First-principles data

[r2SCAN+rVV10] AgBiO2 (P21/m): calculated volume deformation potential of the minimum direct band gap = 1.18 eV, incompressibility K = 42.3 GPa
[r2SCAN+rVV10] ZnErCsTe3 (Cmcm) (remark: 4f levels left out): calculated volume deformation potential of the minimum direct band gap = 1.00 eV, incompressibility K = 22.3 GPa